Computed values

With DFT-r2SCAN, we obtain for ZrNbAs (space group I4/mmm) a volume of the unit cell of 221.4 Å³ and a number of atoms in the cell of 12.